With PET-OMAD-S (machine-learned potential), we obtain for AlCuMg2Se4 (space group I-42m, tetragonal) ((100) in-plane biaxial strain of -3%) an average volume per atom of 23.1 Å³/atom.
Calculations on Ag3TcI2Cl6 (space group C2/m) with r2SCAN+rVV10 yield an average volume per atom of 25.4 Å³/atom.
Calculations on Ni6CoMn (space group Pmm2, orthorhombic) with MEAM (force field) yield an average volume per atom of 11.2 Å³/atom.
Calculations on InNiTm (space group P-62m, hexagonal) with r²SCAN yield an average volume per atom of 19.2 Å³/atom.